r²SCAN predicts that Hf2CuZn6 (P-3m1) has a shear modulus of 30.8 GPa, a Young's modulus of 84.9 GPa, a Poisson ratio of 0.38, a density of 9.76 g/cm³, a hydrostatic bulk modulus of 116 GPa and a universal anisotropy index of 3.4.